Computed values

| Compound | Symmetry | Case | Method | Remark | Result |
|---|---|---|---|---|---|
| HfTi2B6 | #191 | - | r2SCAN+rVV10 | - | compression modulus 260 GPa |
| Y2ScIrGa3Ge2 | #38 | - | r²SCAN | - | modulus of rigidity 67.3 GPa; elastic modulus 166 GPa; Poisson's ratio ν 0.23; crystal density 7.53 g cm⁻³; bulk modulus −V(∂P/∂V) 102 GPa; universal anisotropy index A^U 0.34 |
| Sc2NbMo2C4H | #160 | spin-orbit: if heavy | r2SCAN with the coupling to phonons | - | r2SCAN electronic specific heat coefficient γ, including any spin-orbit correction 11.83 mJ/(mol K²) |
| Ag2CdSiTeSe3 | #8 | - | r2SCAN+rVV10 | without LO-TO splitting | highest optical phonon frequency at Γ 407 cm⁻¹ |
| V3Mn2Fe | #123 | - | r²SCAN | - | mean atomic volume 13.3 A^3/atom |
| NdSe(100)/AlSb(110) stack | - | - | r2SCAN+rVV10 | this method failed a lab check: work of separation | ideal work of separation 1.02 J/m² |
| Ti3Co2Pt | #123 | - | r2SCAN+SOC | - | theoretical maximum energy product 29 kJ/m³; spin part of the magnetisation 0.38 T |
| (010) Ti6C5O surface | #12 | 4.5 Å film | PBEsol+DMFT | - | calculated band-gap energy 0.00 eV |
| LiFeP3O9 | #19 | - | r2SCAN+U | - | minimum phosphorus–oxygen bond distance d_min 1.48 Å; minimum lithium–oxygen bond distance d_min 2.01 Å; minimum iron–oxygen bond distance d_min 2.06 Å |
| chalcopyrite CuGaSe2 | #122 | - | r2SCAN+SOC | - | ΔSO 0.14 eV; valence-band spin splitting 3 meV; valence-band spin-splitting coefficient α 0.15 eV Å; spin splitting of the conduction band 0.00 meV; conduction-band spin-splitting constant α 0.10 eV Å |
| In4BP2As3 | R3m | - | GGA-PBEsol | - | lowest zone-center optical phonon frequency (negative if imaginary) 32.54 cm⁻¹ |
| HoNi5Si3 | #62 | - | r²SCAN | - | Ho 5d electron count per atom (filled states) 2.4; holmium 5d band centre (filled states only, Fermi level at zero) -3.22 eV; Ni 3d electron count per atom (filled states) 8.9; nickel 3d band centre (filled states only, Fermi level at zero) -2.41 eV; Si 3p electron count per atom (filled states) 3.1; silicon 3p band centre (filled states only, Fermi level at zero) -4.19 eV |
| amorphous Si17Ge10Se73 | - | - | a learned potential | - | density (d) 3.431 g cm⁻³; number density n 29.651 atoms/nm³; average coordination 2.544 |
| Hf4NiIr3 | #139 | - | r²SCAN | - | μ_Ni 0.26 μ_B |
| CuIn5Te8 | #111 | - | r2SCAN+rVV10 and r2SCAN | signs depend on the cell's orientation | d14 -7.2 pC/N; d36 -6.6 pC/N |
| Sr3Mg2Au4Ga2 | #164 | - | r2SCAN+D3(BJ)+SOC | - | N(E) within ~0.4 eV of EF 0.485 states/eV per atom |
| ScZr4Cu | P4/mmm | - | r²SCAN | - | mean atoms-in-molecules (AIM) basin volume for Sc 15.9 Å³; mean atoms-in-molecules (AIM) basin volume for Zr 23.1 Å³; mean atoms-in-molecules (AIM) basin volume for Cu 19.7 Å³ |
| Hf2ZrSb | #63 | - | r²SCAN | - | Sb 5p electron count per atom (filled states) 3.7; antimony 5p band centre (filled states only, Fermi level at zero) -3.87 eV |
| RbNaMgP2O7 | #36 | conduction-band electrons | r2SCAN+SOC | - | Seebeck coefficient at 300 K and a carrier concentration of 1e+18 cm⁻³ -419 μV/K; Seebeck coefficient at 300 K and a carrier concentration of 1e+19 cm⁻³ -227 μV/K; Seebeck coefficient at 300 K and a carrier concentration of 1e+20 cm⁻³ -75 μV/K |
| Rb4Mg3H10 | #64 | cobalt replacing magnesium (Co_Mg), site 4a at 0 0 0, in equilibrium with the phases into which the crystal would decompose | r2SCAN with HSE06 band edges | further charges may be stable | E_f(q = +3, EF = E_VBM) -4.09 eV; E_f(q = +1, EF = E_VBM) -2.76 eV; E_f(q = 0, EF = E_VBM) 0.49 eV; E_f(q = -1, EF = E_VBM) 4.20 eV |
| Rb2Ag2ZrSeS3 | P1 | - | r2SCAN+rVV10 | - | ΔE_hull 39 meV/atom; atomization energy per atom 4.05 eV atom⁻¹; crystal density 4.37 g cm⁻³ |
| Ba7Pt(BO3)6 | #148 | - | r²SCAN | - | electronic contribution to the dielectric constant 3.42; ε_ion 7.70; refractive index 1.85; birefringence magnitude 0.027; R (below Eg) 0.089; optical polarizability 50.1 Å³ per formula unit |
| Lu2AlGaW2O12 | P-3 | - | LDA | doubtful: it includes the strain energy of another functional's geometry | E_form -2.91 eV atom⁻¹ |
| Y2CSe | #194 | - | HSE06 | - | calculated smallest direct gap 1.003 eV |